First-principles data

MgCd$_{2}$ZnS$_{4}$ in I-42m, no. 121; r2SCAN+rVV10; total spin moment 0.00 μB/formula unit
KGdTe$_{4}$ in P4/nbm, no. 125; GGA-PBEsol (remark: other calculations of this phase find no net moment); magnetic moment per formula unit 6.94 μB
ScInSe2 in R-3m; r²SCAN; magnetic moment 0.00 μB/formula unit
Sc$_{9}$Pt$_{10}$ in P4/m, no. 83; r²SCAN; net moment per formula unit 0.00 μB
Sc4Os7Ge6 in Im-3m; r²SCAN; magnetic moment 1.20 μB per formula unit
KSb4I12Br7Cl24 in P1; rev-vdW-DF2; net magnetic moment 0.00 μB/formula unit
Pt4NiCu5 in C2/m; LDA+SOC; total magnetic moment 0.03 μB/formula unit
PbEu$_{2}$SnTe$_{4}$ in P4/mmm, no. 123; r2SCAN+rVV10; magnetic moment 0.00 μB/formula unit
BeSiAs$_{2}$ in Pna2$_{1}$, no. 33; HSE; magnetic moment 0.00 μB/formula unit
Be$_{10}$P$_{2}$Se$_{7}$ in I-4m2, no. 119; r2SCAN+rVV10; net moment per formula unit 0.00 μB
LaFe$_{2}$Sn in P6$_{3}$/mmc, no. 194; HSE (remark: another spin order may be lower); total spin moment 4.74 μB per formula unit
SnOBr$_{2}$ in Immm, no. 71; r2SCAN+rVV10; net magnetic moment 0.00 μB per formula unit
InGaTe$_{5}$ in I-4, no. 82; r²SCAN; total spin moment 0.00 μB/formula unit
Na$_{4}$Ba$_{3}$P$_{4}$ in Immm, no. 71; r2SCAN+rVV10; magnetic moment 0.00 μB/formula unit
Al$_{3}$NbO$_{6}$ in R-3m, no. 166; r²SCAN; magnetic moment 0.00 μB/formula unit
CaLaGa$_{3}$O$_{7}$ in Cmm2, no. 35; HSE; magnetic moment 0.00 μB/formula unit